Sr4PS2 in Cmcm by r2SCAN+rVV10 → principal EFG component Vzz at the P site 3.94 ×10²¹ V/m², η of the EFG at P 1, principal EFG component Vzz at the S site -0.30 ×10²¹ V/m², η of the EFG at S 0.00, magnitude of CQ(S) 0.498 MHz, maximum sulfur nuclear quadrupole resonance (NQR) frequency 0.249 MHz
HfTl2Se3 in P21/m, Se vacancy, reduced coordinates (0.13, 0.25, 0.69), position 2e by r2SCAN+rVV10 with HSE06 band edges (remark: further charges may be stable) → trap level Et − Ev (2+/1+) 0.45 eV, trap depth Ec − Et (2+/1+) 0.57 eV
Cu8GaAl2 in C2/m by DFT (r2SCAN) → ε′(633 nm) -9.3, imaginary part of the relative permittivity at 633 nm 8.5
Co2PbCsBr8 in R-3 by r2SCAN+U+rVV10 → principal EFG component Vzz at the Cs site 1.80 ×10²¹ V/m², η of the EFG at Cs 0.00, magnitude of CQ(Cs) 0.150 MHz, maximum cesium nuclear quadrupole resonance (NQR) frequency 0.032 MHz, principal EFG component Vzz at the Pb site -1.03 ×10²¹ V/m², η of the EFG at Pb 0.00
CoNd2BaS5 in I4/mcm, temp. 600 K by DFT (r2SCAN) → frequency ω at which the normalized cumulative κL of 100 nm grains reaches 50% 46 cm-1, frequency ω at which the normalized cumulative κL of 100 nm grains reaches 90% 151 cm-1
In2Zn2S5 in P63mc, mobile electrons by r2SCAN with spin–orbit coupling (remark: The undoped crystal's own electrons and holes change the coefficient by 10 μV/K or more up to 10¹⁸ per cm³ at 600 K and up to 10¹⁹ at 900 K, and the second set's often at heavier doping and lower temperature too. Those values hang on the gap, and on giving electrons and holes the same relaxation time. r2SCAN usually makes a gap too narrow. HSE06 gives these bands a gap of 0.85 eV) → Seebeck coefficient S at room temperature and doping concentration 1e+18 cm⁻³ -284 μV/K, Seebeck coefficient S at room temperature and doping concentration 1e+19 cm⁻³ -121 μV/K, Seebeck coefficient S at room temperature and doping concentration 1e+20 cm⁻³ -28 μV/K
ruthenium diboride (110) (ruthenium diboride structure)/tin (100) interface by r2SCAN+rVV10 → work of separation W_sep 1.79 J/m2, work of adhesion (lesser of the work of separation and twice the metal surface energy) 1.19 J/m2, equilibrium contact angle 0 degrees, metal–substrate distance 2.24 Å
Al4CuSi in R-3m by DFT-PBEsol → ρ(300 K) 13 μΩ·cm
Ir2NiO5 in C2/c by r2SCAN+U → computed VBM–CBM gap 0.0 eV
TaLaBa2O6 in C2/m by DFT (r2SCAN) → pressure coefficient of the highest-frequency mode 6.2 cm-1/GPa, γi of the highest-frequency mode 1.04, lowest Grüneisen parameter among modes from 50 cm-1 upward 0.0, bulk modulus of elasticity 131 GPa
Zr0.629Hf0.371S2 in P-3m1, configurationally random alloy by r2SCAN+rVV10 → enthalpy of mixing 0.5 meV per atom, regular solution parameter Ω 0.007 eV per shared site, ρ_calc 4.59 g/cc, volume in excess of the Vegard's law prediction 0.0 %
Pt5Ba(10-10) surface in P6/mmm, terminated by half a plane of BaPt, with Pt beneath by DFT (r2SCAN) → electron work function 3.0 eV